Computed values

We ran r2SCAN+rVV10 on RbLiN2H4 (Pnma, No. 62) and found that its occupation n_4p per Rb atom is 6.0, its mean energy of the filled rubidium 4p states measured from the valence band edge is -10.42 eV, its occupation n_2p per N atom is 4.5, its mean energy of the filled nitrogen 2p states measured from the valence band edge is -2.52 eV, its occupation n_1s per H atom is 0.4 and its mean energy of the filled hydrogen 1s states measured from the valence band edge is -5.60 eV.